| Crystal | Symmetry | Case | Method | Surface energy per unit area [J/m2] |
|---|---|---|---|---|
| monoclinic RbCrV2O7(110) surface | P21/c | - | r2SCAN+U | 0.43 |
| HfZrSb | Pnma | (101) surface | r2SCAN | 1.40 |
| orthorhombic Mg2WO5(010) surface | Cmcm | outermost layer 2 O, subsurface 2 Mg | r2SCAN | 0.75 |
| AlSF | P42/mmc | (100) surface | PBEsol | 0.76 |
| orthorhombic YRuSi(100) surface | Pnma | outermost layer Si, subsurface Ru | r2SCAN | 1.87 |
| hexagonal Zr5CuBi3(0001) surface | P63/mcm | outermost layer a half layer of Zr2Cu, subsurface Zr3Bi3 | r2SCAN | 1.29 |
| Zr2MnFe3 | R-3m | (21-31) surface | r2SCAN | 2.43 |
| cubic WRu2Zn(110) surface | Fm-3m | 4.3 Å thick film | PBEsol | 2.59 |